DFT results

Compound; Space group; Theory; Remark; Curie Weiss temperature [K]; experimental value
NiFeTeO6; P42nm; r²SCAN+U; -; 110; -
AgPdRhF6; P42nm; r2SCAN meta-GGA; -; -65; -
Zn4MnS5; Cm; r2SCAN meta-GGA; -; -475; -
K2MgMnCl6; R-3m; r²SCAN+U+rVV10; -; -9.6; -
Na2Gd2MgSi4O12F2; P21/c; r2SCAN meta-GGA; -; -2.6; -
MnSn4Se5; I4; r²SCAN+rVV10; -; -75; -
cesium manganese iodide (CsMnI3); P63/mmc; r²SCAN+U+rVV10; -; -97; Curie-Weiss temperature = -165 K (Curie-Weiss fit above 195 K, magnetic susceptibility)
FrCrMo2O8; P-3m1; r²SCAN+U; -; -13; -
NaZnCrCl6; P-31c; r²SCAN+U; -; -1.5; -
Ti2Cu2Al; P42/mnm; r2SCAN meta-GGA; -; 134; -
h-yttrium orthoferrite; P63cm; r2SCAN meta-GGA; -; -937; -
CoZnSn; Cmcm; r2SCAN meta-GGA; -; -288; -
TlCu(SO4)2; P-3; r²SCAN+U; -; 69; -
CdTcF6; R-3; r2SCAN meta-GGA; -; -1.2; -
Gd2Mn2O5S2; I4/mmm; r2SCAN meta-GGA; -; -65; -
chromium diselenide (CrSe2); P63/mmc; r2SCAN meta-GGA; -; -936; -
BiTi8O7; Cmmm; r2SCAN meta-GGA; -; 62; -
Mo(PO4)F; C2/m; r²SCAN+U; Some of its fitted couplings may be false, so none of these values can be relied on; -4.9; -
barium manganese fluoride (BaMnF4); I4/mcm; r²SCAN+U; -; -4.1; BaMnF4 (Cmc21): Curie-Weiss temperature = -40 K
Ti6FeAs2; P-62m; r2SCAN meta-GGA; With all its spins parallel, the crystal lies 0.79 meV per spin above this order in r2SCAN, which is far more than in the model. So its spins don't follow the model, and none of these values can be relied on; 316; -
KHg2PdBr8; P-1; r²SCAN+rVV10; -; -42; -
K2LiCoF6; Immm; r²SCAN+U; -; -11; -
Ac6MnSi2S14; P3; r²SCAN+rVV10; -; -3.0; -
C22H24CuN6O10; P-1; r²SCAN+rVV10; -; -0.24; -